First-principles data

Formula & Symmetry & Functional & Result \\
\hline
In$_{6}$MgSc & P4/mmm & DFT (r2SCAN) & average QTAIM charge of Sc 1.39 e; average QTAIM charge of Mg 1.49 e; average QTAIM charge of In -0.48 e \\
AgAuSn$_{4}$ & P2/m & DFT (r2SCAN) & average QTAIM charge of Ag -0.39 e; average QTAIM charge of Au -0.94 e; average QTAIM charge of Sn 0.33 e \\
As$_{2}$HgK$_{4}$ & R-3m & r2SCAN+rVV10 & average QTAIM charge of K 0.75 e; average QTAIM charge of Hg -0.40 e; average QTAIM charge of As -1.31 e \\
Mg$_{5}$PbPd & P4/mmm & DFT (r2SCAN) & average QTAIM charge of Mg 1.42 e; average QTAIM charge of Pd -4.20 e; average QTAIM charge of Pb -2.90 e \\